Calculated properties

At the r2SCAN level, Nb₂FeIr₃ (space group Cmmm) shows a volume of the conventional unit cell of 178.7 Å³, a number of formula units Z of 2 and a volume per atom of 14.89 Å³.

According to r2SCAN, CaRu₂Zn₂B (space group P4/mmm) has a volume of the unit cell (6 atoms) of 94.62 Å³.

At the SCAN level, AgNbO₃ (space group P4mm) shows a volume of the conventional unit cell (5 atoms) of 64.08 Å³ and a volume per atom of 12.82 Å³.

According to r2SCAN, CaLaAuNi (space group Amm2) has a unit-cell volume (Z = 2) of 196.4 Å³.

According to B3LYP, L12 CrPt3 (space group Pm-3m) has a unit cell volume of 62.88 Å³ and a number of formula units Z of 1.

According to r2SCAN+rVV10, BiIr₂SbS₂ (space group P2₁) has a conventional cell volume of 228.4 Å³ and a number of atoms in the cell of 12.

According to r2SCAN, Fr₂NaAcF₆ (space group Fm3̄m) has a conventional cell volume (Z = 4) of 846.0 Å³.

According to r2SCAN, Fe₃SnSi (space group P4/nmm) has a cell volume V of 144.5 Å³, a number of atoms in the cell of 10 and a volume per atom of 14.45 Å³.

According to r2SCAN, MnMo₂N₃ (space group P6₃/mcm) has a volume of the unit cell (24 atoms) of 241.4 Å³.

At the MACE-MPA-0 (machine-learned potential) level, ordered In₀.₅Ga₀.₅AlO₃ (space group Cm) shows a unit cell volume (20 atoms) of 222.7 Å³.

According to r2SCAN+D3(BJ)-ATM, RbNaAg2Se2 (space group C2/m) has a volume of the conventional unit cell of 387.5 Å³ and a number of formula units Z of 2.

According to PBE, NiPt3Si4 (space group I4mm) has a unit cell volume of 226.0 Å³ and a number of atoms in the cell of 16.

At the r2SCAN level, LiAuAl (space group P63/mmc) shows a cell volume (Z = 2) of 94.14 Å³.

At the HSE06 level, Al₄AsS₃ (space group I4/mmm) shows a volume of the unit cell of 275.2 Å³, a number of atoms in the cell of 16 and a volume per atom of 17.20 Å³.

According to r2SCAN+rVV10, Ti₃PtP₂ (space group Pm) has a unit cell volume (72 atoms) of 1122 Å³.

At the r2SCAN+rVV10 level, Ag2TeSeS2 (space group Cc) shows a conventional cell volume of 561.6 Å³, a number of atoms in the cell of 24 and a volume per atom of 23.40 Å³.

According to r2SCAN, Li₂ZnN₂ (space group P4₂/nmc) has a cell volume V (Z = 2) of 104.3 Å³.

At the PET-MAD-S 1.6 (machine-learned potential) level, Mo₂Si₃C₅ (space group Imm2) shows a unit-cell volume of 226.9 Å³ and a number of formula units Z of 2.

At the PET-OMAD-S (machine-learned potential) level, SnPTe3 (space group P-1) shows a unit cell volume (20 atoms) of 587.1 Å³ and a volume per atom of 29.36 Å³.

At the WC level, AlBN₂ (space group P3m1) shows a unit cell volume (8 atoms) of 65.60 Å³.

According to PBE+D3(BJ), HfSnS₄ (space group P3̄m1) has a unit cell volume of 132.8 Å³ and a number of atoms in the cell of 6.

According to r2SCAN, Ba₂Sr₂MnFeTa₂O₁₂ (space group C2/m) has a cell volume of 1070 Å³ and a number of formula units Z of 4.

According to r2SCAN, CaMnN₂ (space group R3̄m) has a cell volume V (hexagonal axes) of 129.7 Å³ and a number of formula units Z of 3.

According to PBEsol, MgYAu₂ (space group P4/mmm) has a unit cell volume (Z = 1) of 79.74 Å³.

According to HSE06, Ba3Mg2Cu2As4 (space group P-3m1) has a conventional cell volume (Z = 1) of 285.8 Å³.

At the r2SCAN+rVV10 level, Rb₃AgHg₂Cl₈ (space group P3̄m1) shows a volume of the unit cell of 428.0 Å³ and a number of formula units Z of 1.

At the PET-OMAD-S (machine-learned potential) level, Mg₃PtAl₃Ge₂ (space group P6̄2m) shows a unit cell volume of 156.9 Å³, a number of formula units Z of 1 and a volume per atom of 17.43 Å³.

According to r2SCAN, BaB₁₂H₁₂ (space group P31c) has a unit cell volume (50 atoms) of 542.5 Å³.

According to PBEsol, Ba₄CoCuO₆ (space group C2/m) has a unit cell volume (24 atoms) of 404.2 Å³ and a volume per atom of 16.84 Å³.

At the r2SCAN+D3(BJ) level, BaCaMg4Bi4 (space group Cmme) shows a volume of the conventional unit cell (40 atoms) of 1216 Å³.

At the r2SCAN+rVV10 level, InBr (space group Cmcm) shows a unit cell volume of 249.0 Å³ and a number of atoms in the cell of 8.

According to AM05, Ba2Ca4HfO8 (space group I4/mmm) has a volume of the conventional unit cell (Z = 2) of 502.9 Å³.